{"formula": "Ir₂RhScB₂", "sg": "Cmmm, orthorhombic", "xc": "r2SCAN meta-GGA", "elastic constant C11 [GPa]": 433, "elastic constant C12 [GPa]": 142, "elastic constant C13 [GPa]": 202, "elastic constant C22 [GPa]": 417, "elastic constant C23 [GPa]": 190, "elastic constant C33 [GPa]": 424}
{"formula": "SrTi(AsO4)2", "sg": "C2/m", "case": "holes", "xc": "r2SCAN + spin-orbit coupling", "Seebeck coefficient at 600 K and a carrier concentration of 1e+18 cm⁻³ [μV/K]": 770, "Seebeck coefficient at 600 K and a carrier concentration of 1e+19 cm⁻³ [μV/K]": 572, "Seebeck coefficient at 600 K and a carrier concentration of 1e+20 cm⁻³ [μV/K]": 374, "Seebeck coefficient at 600 K and a carrier concentration of 1e+21 cm⁻³ [μV/K]": 178}
{"formula": "AlRh₂Sc", "sg": "Fm-3m, cubic", "xc": "r2SCAN meta-GGA", "Tc with μ* = 0.10 [K]": 0.00, "Tc with μ* = 0.16 [K]": 0.00}
{"formula": "CuBaSF", "sg": "P4/nmm, tetragonal", "xc": "r2SCAN, Reuss's bound at 300 K", "bulk modulus in the Reuss approximation at T = 300 K from the r2SCAN meta-GGA [GPa]": 60.9}
{"formula": "NbAu₂AgTe₄", "sg": "P-42m, tetragonal", "case": "(001) slab", "xc": "r2SCAN+rVV10", "surface energy γ [J m-2]": 0.43}
{"formula": "CaO (100) (Fm-3m)/RbLuO₂ (10-11) (R-3m) stack, coincidence cell 2", "xc": "r2SCAN+rVV10", "work of separation W_sep [J m-2]": 0.358, "smallest cross-interface atomic separation [Å]": 2.49, "interfacial dipole [eV]": 2.56}
{"formula": "jacobsite (Fe₂MnO₄)", "case": "on the r2SCAN+U structure", "xc": "r2SCANh", "calculated minimum direct band gap [eV]": 1.19}
{"formula": "Co₂OF₃", "sg": "Imma, orthorhombic", "xc": "r2SCAN+U", "effective valence band density of states (300 K) [cm^-3]": 7.8e+20, "energy separation to the next valence band of the same spin [eV]": 0.03, "E_VBM − E_VBM(opposite spin) [eV]": 0.03}
{"formula": "ScZrH6", "sg": "Pm-3", "case": "spin-orbit: if heavy", "xc": "anisotropic Eliashberg theory in r2SCAN", "anisotropic Eliashberg Tc (r2SCAN, with any spin-orbit correction) [K]": 16.1}
{"formula": "C₁₇H₁₆N₂", "sg": "P-1, triclinic", "xc": "r2SCAN+rVV10", "formation energy from the elements [eV/atom]": 0.01}
{"formula": "Pb₆Ir₇Y₄", "sg": "Im-3m, cubic", "xc": "PET-OMAD-S (machine-learned potential)", "mean atomic volume [Å³ per atom]": 20.1}
{"formula": "Au₂CuFrS₂", "sg": "C2/m, monoclinic", "xc": "r2SCAN+rVV10 shifted to the HSE06 gap", "calculated absorption onset relative to the band gap [eV]": 0.61, "threshold energy for direct absorption of 10 per micrometer [eV]": 3.12, "linear absorption coefficient (direct transitions, 589 nm) [per μm]": 0.00, "theoretical maximum power conversion efficiency of a 0.5 μm thick solar cell from direct absorption [%]": 6.5}